Formula & Space group & Case & Functional & Remark & Result & lab value \\
\hline
CaSi2O5 & P-1 & - & r²SCAN & - & electron Frohlich coupling 1.99; electron polaron binding 172 meV; electron polaron mass 0.69 m_e; hole Frohlich coupling 5.97; mean longitudinal polar phonon 84 meV & - \\
TlBa2Cr2F11 & I4/mmm & - & HSE & - & calculated band gap 5.9 eV & - \\
Ce5ThS6 & C2/m & - & r²SCAN & - & nearest neighbours (Th–S) 2.87 Å; nearest neighbours (Ce–S) 2.89 Å & - \\
BiPdSe & P213 & - & PBEsol with spin–orbit coupling & - & superconducting temperature at other mu star (0.10) 0.49 K; superconducting temperature at other mu star (0.16) 0.00 K & - \\
FeNi(101) (P4/mmm)/TiSi$_2$(010) (Fddd) stack & - & - & r²SCAN+rVV10 & - & work of separation 3.80 J/m²; shortest distance across 2.24 Å; contact potential 0.517 eV & - \\
GdNaSe$_2$ & R-3m & -2.4% equibiaxial strain in (0001) & PBEsol0 & - & lowest optical phonon at the zone centre (negative if imaginary) 114.5 cm⁻¹ & - \\
PrCd(110) (Pm-3m)/Sb$_2$Te(0001) (P-3m1) stack & - & - & r²SCAN+rVV10 & - & work of separation 1.49 J/m²; shortest distance across 2.73 Å; contact potential -1.00 eV & - \\
K2CuP & Cmcm & - & a thermal average over PBEsol's bands (fitted to HSE06's) & - & electrons' conductivity mass 0.44 mₑ & - \\
Al$_6$CaZn & P4/mmm & - & MACE-MPA-0 (machine-learned potential) & - & lowest optical phonon at the zone centre (negative if imaginary) 71.33 cm⁻¹ & - \\
Co$_4$Ge$_4$In$_2$Sr & I-42m & - & r²SCAN shifted to the HSE06 gap & - & refractive index at 589 nm (across c) 4.40; refractive index at 589 nm (along c) 4.68 & - \\
AgBaS$_4$Sn$_2$ & Cmcm & - & r²SCAN+rVV10 & - & absorption of a small sphere in water (400 to 700 nm) 6.9 μm²/μm³; absorption of a small sphere in water (700 to 1350 nm) 3.7 μm²/μm³ & - \\
BiF$_5$ & I4/m & - & r²SCAN+rVV10 & - & field gradient Vzz (Bi) 67.6 ×10²¹ V/m²; field gradient's asymmetry (Bi) 0.00; quadrupole coupling size (Bi) 690 MHz; highest NQR line (Bi) 115 MHz & - \\
In$_2$O$_5$Zn$_2$ & P6$_3$/mmc & - & HSE & - & calculated least direct gap 2.44 eV; calculated band gap with spin-orbit coupling 2.42 eV & In2O5Zn2 (phase not stated): band gap 2.9 eV (3.6e+20 carriers per cm³) \\
Fe$_2$Rh & I4/mmm & - & r²SCAN & - & absorption of a small sphere in water (400 to 700 nm) 12 μm²/μm³; absorption of a small sphere in water (700 to 1350 nm) 5.1 μm²/μm³ & - \\
B$_2$Ir$_6$Sn$_5$ & P-62m & - & r²SCAN with spin–orbit coupling & The undoped crystal's own electrons and holes change the coefficient by 10 μV/K or more up to 10²¹ per cm³ at 300 K, up to 10²¹ at 600 K and up to 10²¹ at 900 K, and the second set's often at heavier doping and lower temperature too. Those values, of which some even have their sign reversed, hang on the overlap, and on giving electrons and holes the same relaxation time. r2SCAN can close a real gap. HSE06 gives these bands no gap & undoped carriers of each sign (300 K) 8.2e+20 per cm³; undoped carriers of each sign (600 K) 9.1e+20 per cm³; undoped carriers of each sign (900 K) 1.1e+21 per cm³ & - \\
Ba$_4$In$_5$La & P4/mmm & - & r²SCAN & - & formation energy -0.5 eV per atom & - \\
Co$_3$Fe$_2$Pt & P-1 & - & r²SCAN & - & calculated band gap with spin-orbit coupling 0.00 eV & - \\
Mg$_6$MnO$_8$Zn & P4/mmm & 300 K & r²SCAN+U & - & frequency below which heat is carried (50%) 68 cm-1; frequency below which heat is carried (90%) 302 cm-1 & - \\
C$_9$H$_{10}$BrNO$_4$S & P-1 & - & r²SCAN+rVV10 & - & elastic constant (C11) 23.9 GPa; elastic constant (C12) 10.2 GPa; elastic constant (C13) 9.8 GPa; elastic constant (C22) 18.9 GPa; elastic constant (C23) 10.0 GPa; elastic constant (C33) 15.9 GPa & - \\
AmBr$_4$La & C2/c & - & r²SCAN+rVV10 & - & net magnetic moment 0.0 μB per atom & - \\
K2Ag2TeSe4 & C2/m & - & r²SCAN+rVV10 & - & nearest neighbours (Ag–Se) 2.69 Å; nearest neighbours (Te–Se) 2.84 Å; nearest neighbours (K–Se) 3.26 Å & - \\
(10-1) Pd$_3$Si$_2$ surface & P2$_1$/m & - & r²SCAN & - & work function 4.8 eV & - \\
Y2CuIn & Fm-3m & - & r²SCAN & - & states at the Fermi level 0.61 per eV per atom & - \\
HfPtAg & I4mm & - & HSE & - & lowest optical phonon at the zone centre (negative if imaginary) 115.5 cm⁻¹ & - \\